{"formula": "Cmc21 SrBi2Ta2O9(100) on Fd-3m Si(110), fit 2", "xc": "r2SCAN+rVV10", "shortest distance across the interface [angstrom]": 1.65}
{"formula": "monoclinic Ta2Pd4Pt", "sg": "C2/m", "xc": "r²SCAN", "ρλ along the worst axis [×10⁻¹⁶ Ω m²]": 27.6}